Computed values

crystal  space group  theory  unit cell volume [Å³]  number of atoms in the cell
Sr2Ge2Bi  Cmmm  r2SCAN+rVV10  285.1  10
MnIn$_{17}$Ga$_{18}$As$_{35}$Se  Pm, #6  r2SCAN+rVV10  1809  72